Within SevenNet-l3i5 (machine-learned potential), BaSnF₄ (barium tin tetrafluoride) in R3̄m is found to have a unit cell volume (hexagonal axes, Z = 3) of 336.2 Å³.
Within PBE0, NaCl-type lutetium(III) nitride is found to have a unit cell volume (8 atoms) of 107.8 Å³ and a volume per atom of 13.47 Å³.
Ti4N in Pm-3m was studied in vdW-DF-cx, where its unit cell volume equals 70.87 Å³, its number of atoms in the cell equals 5 and its volume per atom equals 14.17 Å³.
Gd3InO6 in Ia-3 was studied in r2SCAN+rVV10, where its unit cell volume equals 1198 Å³ and its number of formula units Z equals 8.
ZrHfN₂ in P4/mmm was studied in AM05, where its unit cell volume equals 46.28 Å³ and its number of formula units Z equals 1.
Rh₈ScCa₃ in R3m was studied in DFT-r2SCAN, where its unit cell volume (hexagonal axes) equals 619.2 Å³ and its number of atoms in the cell equals 36.
Hf2VMn3 in P63/mmc was studied in r2SCAN+rVV10, where its unit cell volume equals 184.0 Å³, its number of atoms in the cell equals 12 and its volume per atom equals 15.33 Å³.
GaPd in Pm3̄m was studied in rev-vdW-DF2, where its unit cell volume equals 30.00 Å³, its number of atoms in the cell equals 2 and its volume per atom equals 15.00 Å³.